a dielectric-dependent hybrid + spin-orbit coupling gives the interface of β-(AlₓGa₁₋ₓ)₂O₃ (x = 0.25) with β-Al₀.₂₅In₀.₂₅Ga₁.₅O₃ on β-Al₀.₂₅In₀.₂₅Ga₁.₅O₃(010) (remark: this method failed a lab check: barrier for holes) a hole barrier from the first layer into the second of 0.078 eV. r²SCAN gives Hf₂Ru₃Ir₃ in Pmmm a nearest neighbours (Hf–Ir) of 2.78 Å, a nearest neighbours (Ru–Ir) of 2.78 Å and a nearest neighbours (Ru–Ru) of 2.78 Å. r2SCAN+rVV10 gives a NiB(110) [Cmcm]/MnTe(0001) [P6₃/mmc] junction, fit 3 (remark: this method failed a lab check: work of separation) a work of separation of 1.56 J/m². r2SCAN+rVV10 predicts that a Ru₅Si₃(010) [Pbam]/ZnS(100) [F-43m] junction has a shortest distance across of 2.23 Å. r²SCAN gives the (100) surface plane of Ba₄GeO in Cmcm a surface energy of 0.25 J/m². r²SCAN gives Zr12Co6Sb in Im-3 a mean field temperature of 14 K, a Curie Weiss temperature of 14 K and a magnon bandwidth of 81 meV. r²SCAN predicts that Sc₂ZrZn₅ in Amm2 has a plasma frequency of 3.17 eV, a rms Fermi velocity of 3.53 ×10⁵ m/s, a resistivity times mean free path of 19.0 ×10⁻¹⁶ Ω m², a lowest plasma frequency of 2.61 eV, a highest plasma frequency of 3.50 eV and a resistivity times mean free path along best axis of 14.0 ×10⁻¹⁶ Ω m². r²SCAN predicts that SrCuGe₂ in Cmcm has a states at the Fermi level per eV per atom of its element (Sr 4d) of 0.28, a states at the Fermi level per eV per atom of its element (Cu 3d) of 0.14, a states at the Fermi level per eV per atom of its element (Ge 4s) of 0.042 and a states at the Fermi level per eV per atom of its element (Ge 4p) of 0.36. r2SCAN+rVV10 gives a-SiN:H (31 at.% Si, 43 at.% N and 26 at.% H, density 2.112 g/cm³) (remark: a learned potential made the glass) a harmonic heat capacity (100 K) of 0.220 J/(g K), a harmonic heat capacity (150 K) of 0.393 J/(g K), a harmonic heat capacity (200 K) of 0.556 J/(g K), a harmonic heat capacity (250 K) of 0.703 J/(g K), a harmonic heat capacity (300 K) of 0.830 J/(g K) and a harmonic heat capacity (400 K) of 1.03 J/(g K). HSE predicts that Ni₂CoTi₃(PO₄)₆ in P1 has a sizes of the largest moments within atomic spheres (Co) of 2.61 μB and a sizes of the largest moments within atomic spheres (Ni) of 1.77 μB. r²SCAN predicts that the B 1s XPS peak of Y₃WB₇ in Cmcm (reference: ZrB2, in space group 191) has a binding energy from the Fermi level of 187.25 eV, a binding energy shift of -0.65 eV, an initial state part of the shift of -0.48 eV and a screening part of the shift of -0.17 eV. r²SCAN gives YMg₂ZnSn₂ in Pmc2₁ a plasma frequency of 3.23 eV, a rms Fermi velocity of 5.09 ×10⁵ m/s, a resistivity times mean free path of 26.0 ×10⁻¹⁶ Ω m², a lowest plasma frequency of 2.63 eV, a highest plasma frequency of 3.72 eV and a resistivity times mean free path along best axis of 19.2 ×10⁻¹⁶ Ω m². rMS-RPBEl gives TiSiO4 in Cmmm an energy of formation of -2.64 eV per atom. r²SCAN predicts that ZnPdF₆ in R-3 (T = 300 K) has a lattice thermal conductivity of 7.0 W/(m K), an isotopically pure lattice thermal conductivity of 7.0 W/(m K), a lattice thermal conductivity in 100 nm grains of 5.2 W/(m K), a lattice thermal diffusivity of 2.5 mm²/s, an isochoric heat capacity of 2.81 MJ/(m³ K) and a heat capacity weighted anharmonic linewidth percent of frequency of 2.7. r²SCAN predicts that GaGe₂Si₂As in P3m1 (temperature: 300) has a lattice thermal conductivity along c at 300 K by the Boltzmann equation in r2SCAN of 42.82 W/(m K). rev-vdW-DF2 predicts that Tl₂HgSe₂ in Pbam has a volume of 30.6 Å³ per atom. r²SCAN predicts that Ag2Mo3Te3O16 in C2 has a largest electrons' part of the Pockels coefficient of 1.59 pm/V. r2SCAN+rVV10 gives C₁₂H₂₀N₁₂Na₂NiO₁₈ in P-1 an elastic constant (C24) of 21.2 GPa, an elastic constant (C25) of 3.3 GPa, an elastic constant (C26) of -6.4 GPa, an elastic constant (C34) of -1.4 GPa, an elastic constant (C35) of 21.0 GPa and an elastic constant (C36) of -11.0 GPa. r2SCAN+rVV10 predicts that SeI3 in C2/m has a mean electron mass of 0.95 electron masses. r2SCAN+U predicts that Fr2MnV2O6Br2 in Cmm2 has an electron mass (along a) of 12 m_e and an electron mass (along b) of 28 m_e. PET-OMAD-S (machine-learned potential) gives Y₂ZrScP₂ in Immm (remark: without LO-TO splitting) a top optical phonon of 271 cm⁻¹. GGA-PBEsol predicts that BaHOBr in P6₃mc (remark: doubtful: two programs disagree under PBEsol) has a hole mass (harmonic mean over directions) of 2.947 m_e. r²SCAN gives the (0001) surface plane of Y₅Ge₃C in P6₃/mcm (top layer a half-occupied layer of Y₂C, then Y₃Ge₃) a tensile surface stress averaged over directions of -0.5 N/m. r²SCAN predicts that Y₆Se₃S₂ in R-3m has a net moment of 0.00 μB per atom. PBEsol+DMFT predicts that Fe₂PdMn₆ in C2/m (under biaxial strain of -0.8% in the (001) plane) (remark: not the ground state) has a calculated band gap of 0.00 eV. r²SCAN gives MoCo₂B₄ in Immm an interband ε2 (3 eV) of 15 and an interband ε2 (5 eV) of 11. r²SCAN gives CaLaPd₂Ga₂ in P-3m1 an energy of formation of -0.79 eV per atom. r2SCAN+U and HSE06 gives eveite Mn₂(AsO₄)(OH) an electronic permittivity of 2.94, an ionic permittivity of 4.26, a refractive index of 1.71, a birefringence of 0.039, a reflectance below the gap of 0.069 and an electronic polarisability of 11.0 Å³ per formula unit. Experimentally, it has a refractive index of 1.715 (eveite, at 589 nm, orthorhombic crystal) and a size of the birefringence of 0.032 (eveite, at 589 nm). r²SCAN gives Au₆In in P4/mmm an electrons per atom (filled shells, Au 5d) of 9.7, a band centre from the Fermi level (filled shells, Au 5d) of -4.35 eV, an electrons per atom (filled shells, In 5s) of 1.4, a band centre from the Fermi level (filled shells, In 5s) of -6.15 eV, an electrons per atom (filled shells, In 5p) of 2.3 and a band centre from the Fermi level (filled shells, In 5p) of -4.56 eV. r²SCAN predicts that AcHS in P63/mmc has a field gradient Vzz (Ac) of 22.0 ×10²¹ V/m², a field gradient's asymmetry (Ac) of 0.00, a field gradient Vzz (H) of -0.35 ×10²¹ V/m², a field gradient's asymmetry (H) of 0.00, a quadrupole coupling size (H) of 0.024 MHz and a highest NQR line (H) of 0.018 MHz. HSE06 + spin-orbit coupling predicts that the interface of AlAs₁₋ₓPₓ (x = 0.625) with GaAs₁₋ₓPₓ (x = 0.6875) on GaAs(001) has an electron barrier from the first layer into the second of 0.351 eV, a hole barrier from the first layer into the second of -0.590 eV, a calculated first layer's gap of 1.895 eV and a calculated second layer's gap of 1.656 eV. r²SCAN predicts that Al5N3PAs in Imm2 has an energy of formation of -0.95 eV per atom.